DFT results

When wurtzite BP (P63mc) is calculated with LDA, the hole conductivity effective mass (directional harmonic mean) is 0.366 m_0.

We ran LDA on fluorite CaF2 (under biaxial strain of -2% in the (001) plane) and found that its hole conductivity effective mass (directional harmonic mean) is 1.916 m_0.

When BPSe4 (I-4) is calculated with LDA, the hole conductivity effective mass (directional harmonic mean) is 0.348 m_0, the isotropic shear modulus μ (Hill approximation) is 21.27 GPa, the VRH-averaged elastic modulus E is 52.99 GPa, the stiffness matrix element C11 is 65.76 GPa and the stiffness matrix element C12 is 0.89 GPa.

When hexagonal La2O2S (at 4 GPa) is calculated with LDA, the hole conductivity effective mass (directional harmonic mean) is 1.498 m_0.